crystal, space group, functional, result
iron diarsenide, "Pnnm, no. 58", r2SCAN meta-GGA, volume of the conventional unit cell (6 atoms) 89.88 Å³; volume per atom 14.98 Å³
Ba2AlSiP, "P21/m, no. 11", r2SCAN meta-GGA, volume of the conventional unit cell 326.4 Å³; number of formula units Z 2
Co2Ni3P3, "I-4m2, no. 119", r2SCAN meta-GGA, volume of the conventional unit cell 396.8 Å³; number of atoms in the cell 32
Zr3Mn3SiAs2, P-62m, r2SCAN meta-GGA, volume of the conventional unit cell (Z = 1) 149.0 Å³; volume per atom 16.55 Å³